{"compound": "titanium dibromide", "space_group": "P-3m1, trigonal", "method": "r2SCANh", "volume of the unit cell (3 atoms) [Å³]": 84.69}
{"compound": "YAuH2F2", "space_group": "R3m, rhombohedral", "method": "PBE+D3(BJ)", "volume of the unit cell (hexagonal axes) [Å³]": 277.0, "number of formula units Z": 3}